{"compound": "In2WO6", "space_group": "P212121", "method": "py-sc-fermi, on r2SCAN's energies with HSE06's band edges", "remark": "perhaps far too low", "log10 of the free holes per cm³ at 700 K": 2.2}